Calculated properties

crystal, symmetry, functional, result
BaCaTi2O6, "P4mm, #99", MACE-MPA-0 (machine-learned potential), conventional cell volume (10 atoms) 128.9 Å³
Cs3SrPu2Cl9, "P-3m1, #164", r2SCAN+rVV10, conventional cell volume (15 atoms) 526.4 Å³
PtAl, "I41/amd, #141", PET-OMAD-S (machine-learned potential), conventional cell volume 114.7 Å³; number of atoms in the cell 8
Tl2TaSCl5, "I4mm, #107", BLYP, conventional cell volume 570.3 Å³; number of atoms in the cell 18
CaAlO(BO3), Pccn, r²SCAN, conventional cell volume 723.0 Å³; number of atoms in the cell 56; volume per atom 12.91 Å³
Mg2Ga2TeSeBr4, "R3m, #160", r2SCAN+rVV10, conventional cell volume (hexagonal axes) 810.3 Å³; number of atoms in the cell 30; volume per atom 27.01 Å³
Zn2AlO2N, Pca21, r2SCAN+rVV10, conventional cell volume 268.3 Å³; number of formula units Z 4
SnGeSi8, "Cm, #8", GGA-PBE, conventional cell volume 441.7 Å³; number of formula units Z 2; volume per atom 22.08 Å³